DFT results

Calculations on BeAl2O4 (P-3m1) with r2SCAN yield an enthalpy of formation of -3.18 eV atom⁻¹. In the lab, BeAl2O4 (chrysoberyl, Pnma) shows a formation enthalpy of -2300.8 kJ/mol (298.15 K). With r2SCAN+rVV10, we obtain for KBa2GdSe4 (Cmcm, #63) an enthalpy of formation of -2.12 eV atom⁻¹. With PBEsol, we obtain for ordered Sc0.5In0.5N (P4/mmm, #123) an enthalpy of formation of -0.90 eV atom⁻¹. Calculations on HfBr2F2 (I4/mmm, #139) with r2SCAN+D4 yield an enthalpy of formation of -2.78 eV atom⁻¹. With WC, we obtain for Si2P2O (Cmc2_1, #36) (remark: doubtful: it includes the strain energy of another functional's geometry) an enthalpy of formation of -0.78 eV atom⁻¹. With HSE06, we obtain for WTeO6 (P2_1/c, #14) an enthalpy of formation of -1.42 eV atom⁻¹. Calculations on PbMnO3 (Pnma, #62) with r2SCAN+U yield an enthalpy of formation of -1.59 eV atom⁻¹. With PET-OMAD-S (machine-learned potential), we obtain for a 2D form of In3Se2S an enthalpy of formation of -0.48 eV atom⁻¹.